When BaSr5SSe3Te2 (Cm) (-0.8% [100] uniaxial strain) is calculated with HSE06, the softest optical mode frequency at q = 0 (negative if unstable) is 50.03 cm-1.